crystal	symmetry	case	theory	lowest optical phonon at the zone centre (negative if imaginary) [cm⁻¹]
ordered Cd0.75Hg0.25Te	R3m, rhombohedral	P = 0.5 GPa	r²SCAN	19.18